DFT results

Compound, Symmetry, Method, Plasma energy ħω_p [eV], RMS Fermi velocity [×10⁵ m/s], ρ·λ [×10⁻¹⁶ Ω m²], Lowest plasma frequency ωp [eV], Plasma frequency along the direction where it is highest [eV], Product of resistivity and electron mean free path along the most favourable axis [×10⁻¹⁶ Ω m²]
Ag1 La1 Y1, #63, DFT-r2SCAN, 3.23, 3.62, 18.0, 2.35, 4.02, 11.4